PdGeS4 in #2 by SCAN+rVV10 => unit-cell volume 114.8 Å³, number of atoms in the cell 6